half-Heusler ScPdSb (#216) | CHGNet 0.3.0 (machine-learned potential) | cell volume (Z = 4): 262.0 Å³
cubic perovskite PbMoO3 (Pm-3m) | r²SCAN | unit cell volume (Z = 1): 63.74 Å³
tetragonal HfZrTc (#107) | r²SCAN | unit cell volume (Z = 2): 117.0 Å³ | volume per atom: 19.50 Å³
orthorhombic TaNiOs (#62) | r²SCAN | cell volume (12 atoms): 169.4 Å³
trigonal GaB₂As₃ (#156) | PET-OMat-S+D3(BJ) (machine-learned potential) | volume of the conventional unit cell (Z = 2): 196.7 Å³ | volume per atom: 16.39 Å³
trigonal HfSnO₄ (#164) | MACE-MPA-0 (machine-learned potential) | unit cell volume (Z = 2): 363.0 Å³ | volume per atom: 30.25 Å³
rhombohedral GeBi₂Te₄ (#160) | r2SCAN+rVV10+SOC | volume of the conventional unit cell (hexagonal axes): 692.6 Å³ | number of atoms in the cell: 21
triclinic Ti₃GeAs₄O₂ (#1) | GGA-PBE | unit-cell volume: 234.5 Å³ | number of atoms in the cell: 10